Computed values

Formula & Symmetry & Case & Functional & Remark & Result \\
\hline
VO & P4/nmm & +0.75% shear strain between [100] and [001] & HSE06 & doubtful: the cell may not be fully relaxed & frequency of the lowest Γ-point optical mode (negative values denote imaginary frequencies) 36.74 cm⁻¹ \\
InRhF6 & R-3, no. 148 & - & HSE06 & - & computed Eg 4.00 eV \\
NaMo3Se3 & P63/m & - & r2SCAN+rVV10 & - & formation energy -0.74 eV per atom \\
K3Rh2Cl9 & P63/mmc & - & r2SCAN+rVV10 & - & electron DOS mass mde 3.0 m_0; Nc at 300 K 1.3e+20 per cm³; gap to the next-higher conduction band 0.00 eV; effective mass (holes) 6.8 m_0; hole DOS mass mdh 13 m_0; VB effective density of states at 300 K 1.2e+21 per cm³ \\